First-principles data

Compound; Symmetry; System; Functional; Theoretical electronic band gap [eV]
Sn3S2Se4; Cm; ε_biax = +1.5% in the (001) plane; DD-r2SCANH; 1.7
C16H12N2S; P-1; -; HSE06 hybrid DFT; 3.8